First-principles data

Compound & Symmetry & Case & Functional & Remark & S (300 K, doping 1e+18 cm⁻³) [uV/K] & S (300 K, doping 1e+19 cm⁻³) [uV/K] & S (300 K, doping 1e+20 cm⁻³) [uV/K] & S (300 K, doping 1e+21 cm⁻³) [uV/K] \\
\hline
DyNiSb & F-43m & electrons & HSE06 & - & -581 & -383 & -190 & -48 \\
GeSe (germanium monoselenide) & #166 & electron carriers & r²SCAN with spin–orbit coupling & The undoped crystal's own electrons and holes change the coefficient by 10 μV/K or more up to 10¹⁹ per cm³ at 300 K, up to 10²⁰ at 600 K and up to 10²⁰ at 900 K, and the second set's often at heavier doping and lower temperature too. Those values hang on the gap, and on giving electrons and holes the same relaxation time. r2SCAN usually makes a gap too narrow. HSE06 gives these bands a gap of 0.19 eV & -115 & -187 & -144 & -39 \\
La2ZnPdO6 & #14 & electron carriers & r²SCAN with spin–orbit coupling & - & -620 & -423 & -236 & -85 \\
Rb2TiF6 & P63mc & holes & r²SCAN with spin–orbit coupling & The holes are so heavy that they may hop rather than move in bands, which the calculation assumes & 859 & 661 & 462 & 266 \\